| Formula | Symmetry | Theory | Remark | Result | experimental value |
|---|---|---|---|---|---|
| monoclinic Ca2InMoO6 | No. 12 | r²SCAN+U | - | magnetic transition temperature (MFA) 14 K; paramagnetic Curie temperature θp -14 K | - |
| Ba2MnSe3 | Pnma | r²SCAN | - | magnetic transition temperature (MFA) 132 K; paramagnetic Curie temperature θp -163 K; magnon bandwidth 15 meV | Curie-Weiss temperature -150 K (from data above 300 K, magnetic susceptibility) |
| L10 NiCu | - | r²SCAN | - | magnetic transition temperature (MFA) 112 K; paramagnetic Curie temperature θp 112 K; magnon bandwidth 432 meV | - |
| hexagonal CrPdAs | No. 189 | r²SCAN | - | magnetic transition temperature (MFA) 848 K; paramagnetic Curie temperature θp 848 K; magnon bandwidth 237 meV | - |
| monoclinic Cs3Rb2UO6 | No. 12 | r²SCAN | - | magnetic transition temperature (MFA) 119 K; paramagnetic Curie temperature θp 119 K; magnon bandwidth 574 meV | - |
| orthorhombic VPd2 | No. 71 | r²SCAN | - | magnetic transition temperature (MFA) 623 K; paramagnetic Curie temperature θp -762 K; magnon bandwidth 250 meV; highest magnon speed 110 km/s | - |
| monoclinic BaAg(SeO3)2 | No. 15 | r²SCAN | - | magnetic transition temperature (MFA) 112 K; paramagnetic Curie temperature θp -114 K; magnon bandwidth 58 meV; highest magnon speed 48 km/s | - |
| monoclinic Mn5O8 | No. 12 | r²SCAN+U | - | magnetic transition temperature (MFA) 223 K; paramagnetic Curie temperature θp -59 K | - |
| trigonal Y9Al3N2 | No. 164 | r²SCAN | - | magnetic transition temperature (MFA) 22 K; paramagnetic Curie temperature θp 22 K | - |
| MgZrTi | Cmcm | r²SCAN | The state that began with all its spins parallel has lost its moments, and lies 5.9 meV per spin above this order in r2SCAN, which is far less than parallel spins do in the model. So its spins don't follow the model, and none of these values can be relied on | magnetic transition temperature (MFA) 292 K; paramagnetic Curie temperature θp -315 K | - |
| tetragonal ScTi4Pt5 | No. 123 | r²SCAN | - | magnetic transition temperature (MFA) 356 K; paramagnetic Curie temperature θp 282 K | - |
| orthorhombic Sc2CoP | No. 38 | r²SCAN | - | magnetic transition temperature (MFA) 432 K; paramagnetic Curie temperature θp 315 K; magnon bandwidth 300 meV; highest magnon speed 36 km/s | - |
| triclinic BaYMnS4 | No. 2 | r²SCAN | Some of its fitted couplings may be false, so none of these values can be relied on | magnetic transition temperature (MFA) 145 K; paramagnetic Curie temperature θp -72 K | - |
| monoclinic La5Tc2O12 | No. 12 | r²SCAN | - | magnetic transition temperature (MFA) 594 K; magnon bandwidth 176 meV | - |
| orthorhombic SrMg2MnSe4 | No. 63 | r²SCAN | - | magnetic transition temperature (MFA) 270 K; paramagnetic Curie temperature θp -310 K; magnon bandwidth 30 meV; highest magnon speed 15 km/s; velocity of the slowest spin waves 1.5 km/s | - |
| orthorhombic AlCrS3 | No. 62 | r²SCAN | - | magnetic transition temperature (MFA) 168 K; paramagnetic Curie temperature θp 161 K; magnon bandwidth 50 meV; velocity of the slowest spin waves 0.41 km/s | - |